First-principles data

Task: estimate the r2SCAN with the RPA's correction result for a neutral Hf vacancy in HfZr3N4 (space group R-3m).
Answer: RPA-corrected hafnium vacancy formation energy 2.63 eV